Computed values

* Na3V3O8 (C2/c): r²SCAN+U cell volume V (56 atoms) 697.8 Å³
* TcOCl2·2H2O (C2/m): r²SCAN+rVV10 volume of the conventional unit cell 249.6 Å³, number of formula units Z 2
* Al8Cu2Pt2Ca3Sr (Cm): PET-OMat-S (machine-learned potential) cell volume (32 atoms) 650.9 Å³, volume per atom 20.34 Å³
* CdZn3Se4 (P-43m): PET-OMAD-S+D3(BJ) (machine-learned potential) conventional cell volume 183.9 Å³, number of formula units Z 1
* LaCuIn3 (Fmm2): HSE06 cell volume (20 atoms) 481.5 Å³
* FeCr2Se4 (C2/m): r²SCAN unit cell volume (14 atoms) 272.0 Å³, volume per atom 19.43 Å³
* PtLiBr4 (P21/c): r²SCAN+rVV10 cell volume 299.4 Å³, number of atoms in the cell 12
* Ni3La2Ge (P-6m2): GGA-PBEsol unit-cell volume (Z = 1) 116.5 Å³
* CuAu-ordered GaInP2: GGA-PBE unit-cell volume 94.17 Å³, number of formula units Z 1
* Bi2MgBa2 (Cmc21): r²SCAN unit cell volume 809.6 Å³, number of atoms in the cell 20
* Sn2Cu2La (P4/nmm): PET-OMat-S (machine-learned potential) volume of the conventional unit cell 217.4 Å³, number of formula units Z 2
* SnAg2SiTe4 (P1): GGA-PBEsol unit cell volume 477.9 Å³, number of formula units Z 2
* AlIn3P2As2 (Cm): LDA volume of the unit cell 396.7 Å³, number of formula units Z 2
* NbCuSe3 (R-3): LDA cell volume (hexagonal axes, Z = 6) 579.4 Å³, volume per atom 19.31 Å³
* nickel(II) telluride (NiTe) (R-3m): r²SCAN+rVV10 unit cell volume (hexagonal axes) 237.2 Å³, number of formula units Z 6, volume per atom 19.77 Å³
* In2GaAlSb4 (Amm2): PET-OMat-S (machine-learned potential) unit-cell volume 531.4 Å³, number of formula units Z 2